Calculated properties

HSE06 hybrid DFT gives In2Mg3BiPbTlO12 (R3) (carriers: electrons) a HSE06 electron effective mass along the lightest direction of 0.29 m₀, a largest principal electron effective mass (HSE06) of 0.30 m₀, an assured DOS mass m_d* for electrons from HSE06 of 0.28 m₀, a HSE06 Fermi surface complexity factor for electrons of 1, an assured N_v*K* for electrons (HSE06) of 1 and a minimum same-k energy spacing from the lowest conduction band to the next near the conduction band minimum in HSE06 of 1.87 eV.